SrNi(CO3)2 (space group R-3)
functional: r2SCAN+U
energy above the convex hull: 27 meV per atom
mass per unit volume: 3.89 g/cm^3

SrTiGe$_{2}$O$_{7}$ (space group C2)
functional: DFT-r2SCAN
energy above the convex hull: 56 meV per atom
E$_{coh}$ per atom: 5.62 eV per atom
mass per unit volume: 4.63 g/cm^3

C$_{14}$H$_{22}$ (space group P2$_{1}$/c)
functional: r2SCAN+rVV10
energy above the convex hull: 66 meV per atom
E$_{coh}$ per atom: 4.56 eV per atom
mass per unit volume: 1.10 g/cm^3

LuU$_{2}$N$_{2}$Se$_{3}$ (space group I4/mmm)
functional: DFT-r2SCAN
energy above the convex hull: 0.0 meV per atom
E$_{coh}$ per atom: 5.90 eV per atom
mass per unit volume: 9.22 g/cm^3
E$_{form}$ (SOC): -1.870 eV per atom